InCu4B6Se6 in No. 148 (temperature: 400) was studied in Boltzmann equation in r2SCAN, where its mean fractional phonon linewidth at T = 400 K from r²SCAN Boltzmann transport calculations equals 6.13 %.